Calculated properties

| crystal | symmetry | functional | result |
|---|---|---|---|
| Cu2F9Ni | C2 | r2SCAN+U | mean Bader basin volume (Cu) 6.8 Å³; mean Bader basin volume (Ni) 6.9 Å³; mean Bader basin volume (F) 14.0 Å³ |
| K4NaNp3O8 | R-3m | r2SCAN+U | mean Bader basin volume (K) 19.2 Å³; mean Bader basin volume (Na) 8.6 Å³; mean Bader basin volume (Np) 17.8 Å³; mean Bader basin volume (O) 16.4 Å³ |
| 3C-CSi | - | r2SCAN | mean Bader basin volume (Si) 4.3 Å³; mean Bader basin volume (C) 16.4 Å³ |
| Fe2OS2Sr | Pmmn | r2SCAN | mean Bader basin volume (Sr) 17.7 Å³; mean Bader basin volume (Fe) 12.5 Å³; mean Bader basin volume (O) 15.1 Å³; mean Bader basin volume (S) 27.2 Å³ |
| O12Pu6V | P-1 | r2SCAN+U | mean Bader basin volume (Pu) 17.1 Å³; mean Bader basin volume (V) 8.9 Å³; mean Bader basin volume (O) 13.3 Å³ |
| Sc3CuS | Cmcm | r2SCAN | mean Bader basin volume (Sc) 13.7 Å³; mean Bader basin volume (Cu) 31.3 Å³; mean Bader basin volume (S) 24.9 Å³ |
| AuCaSi | Pnma | r2SCAN | mean Bader basin volume (Ca) 13.1 Å³; mean Bader basin volume (Au) 27.2 Å³; mean Bader basin volume (Si) 19.8 Å³ |
| K5Ce2(SO4)6·H2O | Cc | r2SCAN+U | mean Bader basin volume (K) 19.3 Å³; mean Bader basin volume (Ce) 15.8 Å³; mean Bader basin volume (H) 2.1 Å³; mean Bader basin volume (S) 3.5 Å³; mean Bader basin volume (O) 15.9 Å³ |
| Ti6GaP2 | P-62m | r2SCAN | mean Bader basin volume (Ti) 11.9 Å³; mean Bader basin volume (Ga) 21.5 Å³; mean Bader basin volume (P) 22.4 Å³ |
| Ba2F8Hf | Cm | r2SCAN | mean Bader basin volume (Ba) 23.1 Å³; mean Bader basin volume (Hf) 9.7 Å³; mean Bader basin volume (F) 14.2 Å³ |
| BaVO(H2PO4)(PO4)·H2O | P21/c | r2SCAN+U | mean Bader basin volume (Ba) 24.3 Å³; mean Bader basin volume (V) 7.3 Å³; mean Bader basin volume (H) 1.4 Å³; mean Bader basin volume (P) 2.8 Å³; mean Bader basin volume (O) 15.1 Å³ |
| Cs2Ag2Br5 | P4/mmm | r2SCAN+rVV10 | mean Bader basin volume (Cs) 38.6 Å³; mean Bader basin volume (Ag) 20.9 Å³; mean Bader basin volume (Br) 36.5 Å³ |
| MgNiRhZr | F-43m | r2SCAN | mean Bader basin volume (Mg) 5.3 Å³; mean Bader basin volume (Zr) 13.6 Å³; mean Bader basin volume (Ni) 18.7 Å³; mean Bader basin volume (Rh) 25.0 Å³ |
| Mo6TaV5 | Immm | r2SCAN | mean Bader basin volume (Ta) 15.2 Å³; mean Bader basin volume (V) 10.9 Å³; mean Bader basin volume (Mo) 17.9 Å³ |
| Co6CuGa5 | Immm | r2SCAN | mean Bader basin volume (Co) 11.8 Å³; mean Bader basin volume (Cu) 11.1 Å³; mean Bader basin volume (Ga) 11.5 Å³ |
| AuHf2Ir | P4/mmm | r2SCAN | mean Bader basin volume (Hf) 13.3 Å³; mean Bader basin volume (Ir) 23.1 Å³; mean Bader basin volume (Au) 23.8 Å³ |
| Ca4GaSi3 | Pmm2 | r2SCAN | mean Bader basin volume (Ca) 15.3 Å³; mean Bader basin volume (Ga) 32.9 Å³; mean Bader basin volume (Si) 33.7 Å³ |
| Au3FrRb2Sb2 | R-3m | r2SCAN+rVV10 | mean Bader basin volume (Fr) 43.7 Å³; mean Bader basin volume (Rb) 27.4 Å³; mean Bader basin volume (Au) 30.1 Å³; mean Bader basin volume (Sb) 39.6 Å³ |
| Hf2TiNbN | P4/mmm | r2SCAN | mean Bader basin volume (Hf) 16.5 Å³; mean Bader basin volume (Ti) 12.4 Å³; mean Bader basin volume (Nb) 25.6 Å³; mean Bader basin volume (N) 11.5 Å³ |
| Ca2NbO6W | P21/c | r2SCAN+U | mean Bader basin volume (Ca) 11.6 Å³; mean Bader basin volume (Nb) 8.9 Å³; mean Bader basin volume (W) 12.7 Å³; mean Bader basin volume (O) 12.9 Å³ |
| SbP2O7 | P21 | r2SCAN | mean Bader basin volume (Sb) 12.0 Å³; mean Bader basin volume (P) 2.9 Å³; mean Bader basin volume (O) 16.6 Å³ |
| CH4N3Rb | Pnma | r2SCAN+rVV10 | mean Bader basin volume (Rb) 24.8 Å³; mean Bader basin volume (C) 4.5 Å³; mean Bader basin volume (N) 15.8 Å³; mean Bader basin volume (H) 3.0 Å³ |
| Y2ZnAl2 | Immm | r2SCAN | mean Bader basin volume (Y) 18.6 Å³; mean Bader basin volume (Zn) 26.6 Å³; mean Bader basin volume (Al) 23.7 Å³ |
| Cu6SiZn3 | P21/m | r2SCAN | mean Bader basin volume (Cu) 12.1 Å³; mean Bader basin volume (Zn) 12.0 Å³; mean Bader basin volume (Si) 13.5 Å³ |
| Al5Ti3 | P4/mmm | r2SCAN | mean Bader basin volume (Ti) 12.6 Å³; mean Bader basin volume (Al) 17.7 Å³ |
| NbO4V | Cmm2 | r2SCAN+U | mean Bader basin volume (Nb) 9.0 Å³; mean Bader basin volume (V) 7.9 Å³; mean Bader basin volume (O) 12.5 Å³ |
| CeNa2S4Y | P2/m | r2SCAN | mean Bader basin volume (Na) 9.5 Å³; mean Bader basin volume (Ce) 20.0 Å³; mean Bader basin volume (Y) 14.6 Å³; mean Bader basin volume (S) 34.1 Å³ |
| OPb | Pnma | r2SCAN+rVV10 | mean Bader basin volume (Pb) 24.0 Å³; mean Bader basin volume (O) 13.5 Å³ |
| NiPb2S5U | Cmc21 | r2SCAN | mean Bader basin volume (Pb) 24.3 Å³; mean Bader basin volume (Ni) 12.5 Å³; mean Bader basin volume (U) 18.8 Å³; mean Bader basin volume (S) 26.4 Å³ |
| AgPS2 | R-3 | r2SCAN | mean Bader basin volume (Ag) 20.0 Å³; mean Bader basin volume (P) 19.6 Å³; mean Bader basin volume (S) 22.8 Å³ |
| Au2Br7Tl3 | I4/mmm | r2SCAN+rVV10 | mean Bader basin volume (Tl) 33.0 Å³; mean Bader basin volume (Au) 19.0 Å³; mean Bader basin volume (Br) 32.8 Å³ |
| F6NaTlU | P-31c | r2SCAN+U | mean Bader basin volume (Na) 8.3 Å³; mean Bader basin volume (Tl) 33.0 Å³; mean Bader basin volume (U) 17.9 Å³; mean Bader basin volume (F) 18.9 Å³ |